DFT results

MoFe3 [P4/mmm] by r2SCAN → plasma frequency 5.04 eV, vF,rms 4.67 ×10⁵ m/s, product of resistivity and mean free path 10.1 ×10⁻¹⁶ Ω m², plasma frequency along the direction where it is lowest 4.89 eV, maximum plasma frequency 5.11 eV, product of resistivity and electron mean free path along the most favourable axis 9.81 ×10⁻¹⁶ Ω m²
CaScAl [P63/mmc] by r2SCAN → plasma frequency 1.74 eV, vF,rms 3.67 ×10⁵ m/s, product of resistivity and mean free path 63.6 ×10⁻¹⁶ Ω m², plasma frequency along the direction where it is lowest 1.64 eV, maximum plasma frequency 1.92 eV, product of resistivity and electron mean free path along the most favourable axis 54.7 ×10⁻¹⁶ Ω m²
FePdAu [Cmcm] by r2SCAN → plasma frequency 6.17 eV, vF,rms 5.62 ×10⁵ m/s, product of resistivity and mean free path 9.93 ×10⁻¹⁶ Ω m², plasma frequency along the direction where it is lowest 5.79 eV, maximum plasma frequency 6.60 eV, product of resistivity and electron mean free path along the most favourable axis 7.66 ×10⁻¹⁶ Ω m²
SrCoSi [P4/nmm] by r2SCAN+rVV10 → plasma frequency 3.34 eV, vF,rms 4.57 ×10⁵ m/s, product of resistivity and mean free path 20.6 ×10⁻¹⁶ Ω m², plasma frequency along the direction where it is lowest 3.19 eV, maximum plasma frequency 3.62 eV, product of resistivity and electron mean free path along the most favourable axis 18.5 ×10⁻¹⁶ Ω m²
ScCu2 [I4/mmm] by r2SCAN → plasma frequency 4.71 eV, vF,rms 5.87 ×10⁵ m/s, product of resistivity and mean free path 14.0 ×10⁻¹⁶ Ω m², plasma frequency along the direction where it is lowest 4.18 eV, maximum plasma frequency 4.95 eV, product of resistivity and electron mean free path along the most favourable axis 13.2 ×10⁻¹⁶ Ω m²
Mn2Ni2GeSi [Pmc2_1] by r2SCAN → plasma frequency 3.11 eV, vF,rms 3.72 ×10⁵ m/s, product of resistivity and mean free path 24.1 ×10⁻¹⁶ Ω m², plasma frequency along the direction where it is lowest 3.02 eV, maximum plasma frequency 3.24 eV, product of resistivity and electron mean free path along the most favourable axis 21.6 ×10⁻¹⁶ Ω m²
CaAu5In [I-4m2] by r2SCAN → plasma frequency 4.86 eV, vF,rms 7.50 ×10⁵ m/s, product of resistivity and mean free path 17.6 ×10⁻¹⁶ Ω m², plasma frequency along the direction where it is lowest 4.59 eV, maximum plasma frequency 4.98 eV, product of resistivity and electron mean free path along the most favourable axis 16.6 ×10⁻¹⁶ Ω m²
SrIn2Ga [Amm2] by r2SCAN → plasma frequency 3.92 eV, vF,rms 6.53 ×10⁵ m/s, product of resistivity and mean free path 22.8 ×10⁻¹⁶ Ω m², plasma frequency along the direction where it is lowest 3.45 eV, maximum plasma frequency 4.36 eV, product of resistivity and electron mean free path along the most favourable axis 19.7 ×10⁻¹⁶ Ω m²
Y2RhAu [Amm2] by r2SCAN → plasma frequency 4.21 eV, vF,rms 5.00 ×10⁵ m/s, product of resistivity and mean free path 14.6 ×10⁻¹⁶ Ω m², plasma frequency along the direction where it is lowest 3.41 eV, maximum plasma frequency 4.70 eV, product of resistivity and electron mean free path along the most favourable axis 12.3 ×10⁻¹⁶ Ω m²
Ti12Nb6Ir [R-3] by r2SCAN → plasma frequency 1.78 eV, vF,rms 1.70 ×10⁵ m/s, product of resistivity and mean free path 28.4 ×10⁻¹⁶ Ω m², plasma frequency along the direction where it is lowest 1.51 eV, maximum plasma frequency 1.90 eV, product of resistivity and electron mean free path along the most favourable axis 25.2 ×10⁻¹⁶ Ω m²
Y2RuRh3Si4 [P-4m2] by r2SCAN → plasma frequency 4.07 eV, vF,rms 5.48 ×10⁵ m/s, product of resistivity and mean free path 17.0 ×10⁻¹⁶ Ω m², plasma frequency along the direction where it is lowest 3.80 eV, maximum plasma frequency 4.58 eV, product of resistivity and electron mean free path along the most favourable axis 14.9 ×10⁻¹⁶ Ω m²
Sc3Ni2Ge4 [C2/m] by r2SCAN → plasma frequency 2.80 eV, vF,rms 3.73 ×10⁵ m/s, product of resistivity and mean free path 24.7 ×10⁻¹⁶ Ω m², plasma frequency along the direction where it is lowest 1.88 eV, maximum plasma frequency 3.23 eV, product of resistivity and electron mean free path along the most favourable axis 19.7 ×10⁻¹⁶ Ω m²
ordered Zr0.5Ti0.5Fe2 [P-3m1] by r2SCAN → plasma frequency 2.99 eV, vF,rms 2.98 ×10⁵ m/s, product of resistivity and mean free path 17.6 ×10⁻¹⁶ Ω m², plasma frequency along the direction where it is lowest 2.73 eV, maximum plasma frequency 3.47 eV, product of resistivity and electron mean free path along the most favourable axis 12.7 ×10⁻¹⁶ Ω m²
Yb4Rh7Ge6 [Im-3m] by r2SCAN → plasma frequency 1.89 eV, vF,rms 1.22 ×10⁵ m/s, product of resistivity and mean free path 27.4 ×10⁻¹⁶ Ω m², transport spin polarization 31 %
FeNiGe4 [I4/mcm] by r2SCAN → plasma frequency 2.84 eV, vF,rms 3.74 ×10⁵ m/s, product of resistivity and mean free path 25.5 ×10⁻¹⁶ Ω m², plasma frequency along the direction where it is lowest 2.80 eV, maximum plasma frequency 2.91 eV, product of resistivity and electron mean free path along the most favourable axis 25.5 ×10⁻¹⁶ Ω m²
SrRhGa11 [C2/m] by r2SCAN → plasma frequency 5.04 eV, vF,rms 7.59 ×10⁵ m/s, product of resistivity and mean free path 16.0 ×10⁻¹⁶ Ω m², plasma frequency along the direction where it is lowest 4.17 eV, maximum plasma frequency 5.92 eV, product of resistivity and electron mean free path along the most favourable axis 12.4 ×10⁻¹⁶ Ω m²
Sr2Ir4SnGe3 [P-4m2] by r2SCAN → plasma frequency 3.63 eV, vF,rms 4.85 ×10⁵ m/s, product of resistivity and mean free path 19.3 ×10⁻¹⁶ Ω m², plasma frequency along the direction where it is lowest 1.83 eV, maximum plasma frequency 4.25 eV, product of resistivity and electron mean free path along the most favourable axis 14.1 ×10⁻¹⁶ Ω m²
Ti3NbAl2 [P-3m1] by r2SCAN → plasma frequency 2.88 eV, vF,rms 2.24 ×10⁵ m/s, product of resistivity and mean free path 14.5 ×10⁻¹⁶ Ω m², plasma frequency along the direction where it is lowest 2.65 eV, maximum plasma frequency 3.28 eV, product of resistivity and electron mean free path along the most favourable axis 11.4 ×10⁻¹⁶ Ω m²
Pd3Te2 [Ibam] by r2SCAN → plasma frequency 4.15 eV, vF,rms 4.69 ×10⁵ m/s, product of resistivity and mean free path 14.3 ×10⁻¹⁶ Ω m², plasma frequency along the direction where it is lowest 3.58 eV, maximum plasma frequency 4.64 eV, product of resistivity and electron mean free path along the most favourable axis 11.1 ×10⁻¹⁶ Ω m²
Mg6CoSn2 [P-62m] by r2SCAN → plasma frequency 3.48 eV, vF,rms 4.64 ×10⁵ m/s, product of resistivity and mean free path 20.5 ×10⁻¹⁶ Ω m², plasma frequency along the direction where it is lowest 3.21 eV, maximum plasma frequency 3.95 eV, product of resistivity and electron mean free path along the most favourable axis 17.1 ×10⁻¹⁶ Ω m²
BaRhZn2 [Cmcm] by r2SCAN → plasma frequency 3.93 eV, vF,rms 4.55 ×10⁵ m/s, product of resistivity and mean free path 16.2 ×10⁻¹⁶ Ω m², plasma frequency along the direction where it is lowest 2.56 eV, maximum plasma frequency 4.67 eV, product of resistivity and electron mean free path along the most favourable axis 12.4 ×10⁻¹⁶ Ω m²
NdPtAl [Pnma] by r2SCAN → plasma frequency 3.22 eV, vF,rms 3.69 ×10⁵ m/s, product of resistivity and mean free path 20.0 ×10⁻¹⁶ Ω m², plasma frequency along the direction where it is lowest 2.59 eV, maximum plasma frequency 3.62 eV, product of resistivity and electron mean free path along the most favourable axis 17.3 ×10⁻¹⁶ Ω m²
Cu6Zn3Ge [P21/m] by r2SCAN → plasma frequency 6.25 eV, vF,rms 8.80 ×10⁵ m/s, product of resistivity and mean free path 11.8 ×10⁻¹⁶ Ω m², plasma frequency along the direction where it is lowest 6.00 eV, maximum plasma frequency 6.55 eV, product of resistivity and electron mean free path along the most favourable axis 11.0 ×10⁻¹⁶ Ω m²
L10 CoNi [P4/mmm] by r2SCAN → plasma frequency 7.44 eV, vF,rms 6.11 ×10⁵ m/s, product of resistivity and mean free path 6.46 ×10⁻¹⁶ Ω m², plasma frequency along the direction where it is lowest 7.17 eV, maximum plasma frequency 7.57 eV, product of resistivity and electron mean free path along the most favourable axis 6.08 ×10⁻¹⁶ Ω m²